Task: estimate the rigid-ion Morse (force field) result for ordered Ba0.5Sr0.5ZrO3 (Imm2).
Answer: volume 15 Å³ per atom

Task: estimate the r2SCAN+rVV10 result for La6SbTe5 (C2/m).
Answer: band centre from the Fermi level (filled shells, Sb 5p) -2.59 eV, electrons per atom (filled shells, Te 5s) 1.6, band centre from the Fermi level (filled shells, Te 5s) -12.23 eV, electrons per atom (filled shells, Te 5p) 4.4 and band centre from the Fermi level (filled shells, Te 5p) -3.99 eV

Q: What does r2SCAN with HSE06 band edges give for a native sulfur interstitial in InScS2 (R-3m) (growth conditions most conducive to defect formation) (remark: further charges may be stable)?
A: The formation energy with Fermi level in mid gap is 2.30 eV.

Q: What does r²SCAN give for InBiO3 (C2/c)?
A: The elastic constant (C46) is 4.4 GPa.

Task: estimate the r2SCAN+rVV10 result for BeAgCsCl4 (P21/m).
Answer: formation energy -1.6 eV per atom

Task: estimate the r2SCAN+rVV10 result for Sr2NH (R-3m).
Answer: formation energy -0.8 eV per atom

Task: estimate the r²SCAN result for IrCa2C2 (P-3m1).
Answer: bulk modulus 84 GPa

Q: What does r²SCAN give for BaLaZnNbO6 (P1) (at 300 K)?
A: The frequency below which heat is carried (50%) is 48 cm-1 and the frequency below which heat is carried (90%) is 226 cm-1.

Task: estimate the r²SCAN result for Au5Ir2La4 (P2/m).
Answer: permittivity at 633 nm (ε1) -0.18 and permittivity at 633 nm (ε2) 17

Q: What does r2SCAN+U give for UNa3I2Cl6 (C2/m)?
A: The electron mass (at 14° from [10−1]) is 26 m_e.

Task: estimate the r2SCAN+rVV10 result for SnBeAg2Te4 (I-42m) (temperature: 300 K).
Answer: lattice thermal conductivity 2.0 W/(m K), isotopically pure lattice thermal conductivity 2.0 W/(m K), lattice thermal conductivity in 100 nm grains 1.2 W/(m K), lattice thermal diffusivity 1.5 mm²/s, isochoric heat capacity 1.32 MJ/(m³ K) and heat capacity weighted anharmonic linewidth percent of frequency 2.8

Q: What does r²SCAN give for AuRbC2 (P4/mmm)?
A: The volume is 26 Å³ per atom.

Task: estimate the r2SCAN shifted to the HSE06 gap result for CrCuO4 (C2/c).
Answer: refractive index at long wavelengths 2.14, electronic permittivity 4.58, refractive index at 589 nm 2.26, birefringence at long wavelengths 0.238, birefringence at 589 nm 0.278 and Abbe number 12

Task: estimate the GGA-PBEsol result for a (010) slab of AlAg2 (P21/m) (thickness t = 7.5 Å).
Answer: surface energy 1.2 J/m²

Q: What does r²SCAN give for RhGaSr3O6 (R-3c) (temperature: 300 K)?
A: The frequency below which heat is carried in 100 nm grains (50%) is 77 cm-1 and the frequency below which heat is carried in 100 nm grains (90%) is 244 cm-1.

Task: estimate the DFT-LDA result for AlCu2Ta (P4/mmm) (lattice parameters set to TaRh2Al values) (remark: doubtful).
Answer: mean Fermi velocity 5.734 10⁵ m/s

Task: estimate the r²SCAN result for Rh3TiGe2 (P63/mmc).
Answer: nearest neighbours (Rh–Ge) 2.45 Å and nearest neighbours (Ti–Rh) 2.78 Å

Q: What does r²SCAN give for AgY3O6 (P-1)?
A: The rms displacement at 298 K (Ag, a) is 0.071 Å, the rms displacement at 298 K (Ag, b) is 0.056 Å, the rms displacement at 298 K (Ag, c) is 0.059 Å, the rms displacement at 298 K (Y, a) is 0.062 Å, the rms displacement at 298 K (Y, b) is 0.070 Å and the rms displacement at 298 K (Y, c) is 0.077 Å.

Q: What does r²SCAN give for AuZrHf (P4/mmm)?
A: The states at the Fermi level per eV per atom of its element (Hf 5d) is 0.29, the states at the Fermi level per eV per atom of its element (Zr 4d) is 0.35 and the states at the Fermi level per eV per atom of its element (Au 5d) is 0.046.

Q: What does r²SCAN give for Na4PdGeO6 (C2)?
A: The electron density of states mass is 6.1 m_e, the effective density of conduction states at 300 K is 3.8e+20 per cm³, the distance to the next conduction band is 0.29 eV, the hole mass is 6.5 m_e, the hole density of states mass is 9.4 m_e and the effective density of valence states at 300 K is 7.3e+20 per cm³.

Task: estimate the r²SCAN result for Be8BaAs6 (R-3).
Answer: formation energy -0.3 eV per atom

Task: estimate the r2SCAN+rVV10 result for TaSbF10 (P-1).
Answer: elastic constant (C44) 9.8 GPa, elastic constant (C55) 12.5 GPa, elastic constant (C66) 10.7 GPa, elastic constant (C14) 2.0 GPa, elastic constant (C15) 0.1 GPa and elastic constant (C16) -0.7 GPa

Q: What does r2SCAN+rVV10 with HSE06 band edges give for a rubidium-site vacancy in Pr3Rb3P4S16 (P-1) (2i, frac. coords. 0.11 0.19 0.25, growth conditions minimizing the defect's E_form) (remark: further charges may be stable)?
A: The formation energy with Fermi level at valence band top (charge +1) is 1.09 eV, the formation energy with Fermi level at valence band top (charge 0) is 0.83 eV and the formation energy with Fermi level at valence band top (charge -1) is 1.67 eV.

Q: What does r²SCAN give for a neutral C vacancy in Hf2ZrC3 (P-3m1) (site 2d at 1/3 2/3 0.83, C-rich)?
A: The unrelaxed formation energy is 1.98 eV and the change of net moment is 0.0 μB.